Calculated properties

[PET-OMat-S+D3(BJ) (machine-learned potential)] 4H-tin disulfide: cell volume V = 136.0 Å³, number of atoms in the cell = 6
[PET-MAD-S 1.6 (machine-learned potential)] La3Pt2AuIn3 (P-62m): cell volume V (9 atoms) = 218.6 Å³
[hybrid DFT (HSE06)] rhombohedral Ag5Sn (#155): cell volume V (hexagonal axes) = 334.6 Å³, number of formula units Z = 3
[PET-OMat-S (machine-learned potential)] orthorhombic MnPd5 (#38): cell volume V (12 atoms) = 182.3 Å³
[DFT (LDA)] ZnSe (R3m): cell volume V (hexagonal axes) = 392.8 Å³, number of formula units Z = 9
[DFT (PBE)] orthorhombic HoAu (#63): cell volume V = 189.5 Å³, number of atoms in the cell = 8
[r2SCAN+rVV10] monoclinic Tm2GeTe4 (#13): cell volume V = 440.3 Å³, number of atoms in the cell = 14
[PET-OMat-S (machine-learned potential)] tetragonal W2CrO9 (#123): cell volume V (Z = 1) = 168.5 Å³
[PET-OMat-S (machine-learned potential)] Cu3SbTe4 (Fmm2): cell volume V (32 atoms) = 914.1 Å³, volume per atom = 28.56 Å³
[rVV10] CsNbB2O6 (Pmn21): cell volume V = 297.8 Å³, number of atoms in the cell = 20, volume per atom = 14.89 Å³
[r2SCAN+D4] Li4Cu2Te3 (P-3m1): cell volume V (Z = 1) = 185.5 Å³
[r2SCAN+rVV10] monoclinic C2H4O (#14): cell volume V (Z = 4) = 229.6 Å³
[r2SCAN+rVV10] 2H-CuGaO2 (P63/mmc): cell volume V (Z = 2) = 86.32 Å³, volume per atom = 10.79 Å³
[DFT (r2SCAN)] cubic La12Rh6Bi (#204): cell volume V (Z = 2) = 1133 Å³, volume per atom = 29.81 Å³
[DFT (PBEsol)] Ga3AlAsSb3 (Cm): cell volume V = 433.9 Å³, number of formula units Z = 2
[WC] cubic FePbGeTaO6 (#216): cell volume V (40 atoms) = 495.8 Å³, volume per atom = 12.40 Å³
[r2SCAN+rVV10] orthorhombic Na2Li2Ca8BiSb3O4 (#47): cell volume V (20 atoms) = 406.4 Å³
[hybrid DFT (HSE06)] Na2NiO2 (R-3m) (remark: doubtful: it relaxed to a cell whose proportions differ from the given one's by over 8%): cell volume V (hexagonal axes) = 223.0 Å³, number of formula units Z = 3
[hybrid DFT (HSE06)] orthorhombic PtAl (#62): cell volume V (Z = 4) = 121.2 Å³, volume per atom = 15.15 Å³
[HSEsol] monoclinic LiMgAlSi3As6 (#4): cell volume V (48 atoms) = 1045 Å³
[hybrid DFT (HSE06)] monoclinic YBiO4 (#13) (remark: doubtful: this method may have relaxed the cell to another structure than the given one): cell volume V = 155.8 Å³, number of formula units Z = 2
[DFT (PBE)] VMnOsSi (F-43m): cell volume V = 198.1 Å³, number of formula units Z = 4
[SevenNet-0 (machine-learned potential)] BaPb3Sb2O (I4mm): cell volume V (Z = 2) = 432.9 Å³
[DFT (PBEsol)] cubic FeNi (#227): cell volume V = 345.6 Å³, number of atoms in the cell = 32
[HSE12s+SOC] Ti4ZrV3Ge4 (I-42m): cell volume V = 376.6 Å³, number of atoms in the cell = 24
[DFT (r2SCAN)] monoclinic In3PSb2 (#8): cell volume V (Z = 4) = 764.2 Å³, volume per atom = 31.84 Å³
[MACE-MPA-0 (machine-learned potential)] Ti3V3MoCo (R3): cell volume V (hexagonal axes) = 341.1 Å³, number of atoms in the cell = 24
[SCAN+rVV10] tetragonal Sn8S3Se4Te (#123): cell volume V = 423.4 Å³, number of formula units Z = 1
[r2SCAN+D3(BJ)] monoclinic ZrTe3 (zirconium tritelluride) (#11): cell volume V (8 atoms) = 234.5 Å³, volume per atom = 29.31 Å³
[DFT (r2SCAN)] tetragonal Sr2Sc2GeO3 (#129): cell volume V = 290.1 Å³, number of atoms in the cell = 16
[HSE12s] SrMgCu2Zn2 (P-3m1): cell volume V = 122.9 Å³, number of atoms in the cell = 6
[Stillinger-Weber (force field)] Hg3SSe2 (P3m1): cell volume V = 324.9 Å³, number of formula units Z = 2, volume per atom = 27.08 Å³